First-principles data

| compound | symmetry | system | functional | result |
|---|---|---|---|---|
| BaLaAgS<sub>3</sub> | Cmcm, No. 63 | +1.5% uniaxial strain along [001] | MACE-MPA-0 (machine-learned potential) | wavenumber of the lowest-lying optical phonon at the Brillouin zone centre (negative if imaginary) 41.54 cm⁻¹ |
| Sn<sub>6</sub>Si<sub>3</sub>Ge | R3m, No. 160 | - | MACE-MPA-0 (machine-learned potential) | wavenumber of the lowest-lying optical phonon at the Brillouin zone centre (negative if imaginary) 25.81 cm⁻¹ |
| TiIn<sub>3</sub> | I4/mmm, No. 139 | - | PET-OMAD-S (machine-learned potential) | wavenumber of the lowest-lying optical phonon at the Brillouin zone centre (negative if imaginary) 83.37 cm⁻¹ |
| RbLiTeF<sub>6</sub> | P312, No. 149 | - | DFT-PBEsol | wavenumber of the lowest-lying optical phonon at the Brillouin zone centre (negative if imaginary) -87.40 cm⁻¹; average high-frequency dielectric constant 2.224; n<sub>∞</sub> (orientational average) 1.491; refractive index difference n<sub>e</sub> − n<sub>o</sub> -0.047 |